Computed values

According to r²SCAN, intermetallic Sr₂Mg₃Au₂ (C2/m, #12) has a L* (CIELAB colour) of 87, a CIELAB red-green coordinate a* of -3, a CIELAB yellow-blue coordinate b* of 4 and a C* (CIELAB color) of 5.

At the r²SCAN level, LaAg7Ga5 (Imm2) shows a L* (CIELAB colour) of 87, a CIELAB red-green coordinate a* of 1, a CIELAB yellow-blue coordinate b* of 3 and a C* (CIELAB color) of 4.

According to r²SCAN, HfZrAuN (hafnium zirconium gold nitride) (Cmcm, #63) has a L* (CIELAB colour) of 79, a CIELAB red-green coordinate a* of -1, a CIELAB yellow-blue coordinate b* of 6 and a C* (CIELAB color) of 7.

At the r²SCAN level, CuIn₃Ga₃Ge₂ (copper indium gallium germanide) (P6̄2m, #189) shows a L* (CIELAB colour) of 93, a CIELAB red-green coordinate a* of -1, a CIELAB yellow-blue coordinate b* of 0.00 and a C* (CIELAB color) of 1.

At the r²SCAN level, intermetallic Ba₅Pb₃ (I4/mcm, #140) shows a L* (CIELAB colour) of 73, a CIELAB red-green coordinate a* of 2, a CIELAB yellow-blue coordinate b* of 3 and a C* (CIELAB color) of 4.

At the r²SCAN level, intermetallic TaW₄Mo (P2₁/m, #11) shows a L* (CIELAB colour) of 78, a CIELAB red-green coordinate a* of 2, a CIELAB yellow-blue coordinate b* of 1 and a C* (CIELAB color) of 3.

At the r²SCAN level, intermetallic Ca₂IrPtAl₄ (Amm2, #38) shows a L* (CIELAB colour) of 76, a CIELAB red-green coordinate a* of 9, a CIELAB yellow-blue coordinate b* of 9 and a C* (CIELAB color) of 13.

According to r2SCAN+rVV10, NiCo₃Se₈ (nickel cobalt selenide) (C2/m, #12) has a L* (CIELAB colour) of 76, a CIELAB red-green coordinate a* of 0.00, a CIELAB yellow-blue coordinate b* of 0.00 and a C* (CIELAB color) of 1.

According to r²SCAN, La₃NiC₄ (lanthanum nickel carbide) (C2/m, #12) has a L* (CIELAB colour) of 73, a CIELAB red-green coordinate a* of 7, a CIELAB yellow-blue coordinate b* of 11 and a C* (CIELAB color) of 13.

At the r²SCAN level, intermetallic VRh₄Pt₄ (I4/mmm, #139) shows a L* (CIELAB colour) of 90, a CIELAB red-green coordinate a* of 0.00, a CIELAB yellow-blue coordinate b* of 2 and a C* (CIELAB color) of 2.

According to r²SCAN, Zr₅S₄ (zirconium sulfide) (I4/m, #87) has a L* (CIELAB colour) of 73, a CIELAB red-green coordinate a* of 2, a CIELAB yellow-blue coordinate b* of 2 and a C* (CIELAB color) of 3.

At the r²SCAN level, Hf₄C₂BiP (P6̄m2, #187) shows a L* (CIELAB colour) of 80, a CIELAB red-green coordinate a* of -4, a CIELAB yellow-blue coordinate b* of 10 and a C* (CIELAB color) of 10.